Calculations on CrS4Sc2 [C2/m, No. 12] with PBEsol yield a volume of the conventional unit cell (14 atoms) of 251.7 Å³ and a volume per atom of 17.98 Å³.

With PBEsol, we obtain for Mg2ZrTiIr2Zn2 [P-4m2] a volume of the conventional unit cell of 125.8 Å³, a number of atoms in the cell of 8 and a volume per atom of 15.72 Å³.

With r2SCAN, we obtain for TbIr2Si2 [P4/nmm] a volume of the conventional unit cell (Z = 2) of 165.9 Å³ and a volume per atom of 16.59 Å³.

With PBEsol, we obtain for Cs3S2Se2Ta [Fmm2, No. 42] a volume of the conventional unit cell (32 atoms) of 1202 Å³ and a volume per atom of 37.57 Å³.

With MACE-MPA-0 (machine-learned potential), we obtain for BiIn3O6 [R3, No. 146] a volume of the conventional unit cell (hexagonal axes, 30 atoms) of 422.3 Å³.

With SCAN+rVV10, we obtain for PtMo2Se4Te2 [P-6m2] a volume of the conventional unit cell (9 atoms) of 204.0 Å³.

With r²SCAN+D3, we obtain for Au2Tm [I4/mmm, No. 139] a volume of the conventional unit cell (Z = 2) of 117.8 Å³ and a volume per atom of 19.64 Å³.

Calculations on rock-salt GaP [Fm-3m, No. 225] with HSE06 yield a volume of the conventional unit cell (8 atoms) of 133.8 Å³.

With r2SCAN, we obtain for Ge2InMg3Pd2Ru [Amm2, No. 38] a volume of the conventional unit cell of 303.0 Å³, a number of formula units Z of 2 and a volume per atom of 16.83 Å³.

Calculations on Cs2CaZn2S4 [C2/m] with PBE0 yield a volume of the conventional unit cell of 485.2 Å³ and a number of atoms in the cell of 18.

With LDA, we obtain for Au2In2TeSe3 [P1] a volume of the conventional unit cell of 202.0 Å³ and a number of formula units Z of 1.

With r2SCAN, we obtain for Cl4In2Se [I4/mmm, No. 139] a volume of the conventional unit cell (14 atoms) of 434.8 Å³.

With SCAN, we obtain for MgMoN2 [P6_3mc, No. 186] a volume of the conventional unit cell of 85.99 Å³, a number of atoms in the cell of 8 and a volume per atom of 10.75 Å³.

Calculations on LiBO2 [I-42d] with PW91 yield a volume of the conventional unit cell of 117.2 Å³ and a number of atoms in the cell of 16.

Calculations on ClK3Te [P2_1/m, No. 11] with r²SCAN+rVV10 yield a volume of the conventional unit cell of 388.7 Å³, a number of formula units Z of 2 and a volume per atom of 38.87 Å³.

With PBEsol, we obtain for CaMg2Al2 [I4/mmm] a volume of the conventional unit cell (10 atoms) of 236.3 Å³ and a volume per atom of 23.63 Å³.